Hf7TiO16 (P-1), at 300 K by r2SCAN => phonon frequency at 50% of cumulative κ_lat (grain size 100 nm) 71 cm^-1, phonon frequency at 90% of cumulative κ_lat (grain size 100 nm) 231 cm^-1
CsAcGeO4 (P21/m) by r2SCAN => energy above hull (E_hull) 34 meV per atom, atomization energy per atom 5.34 eV per atom, crystal density 5.72 g/cm^3, ΔHf (incl. SOC) -2.558 eV per atom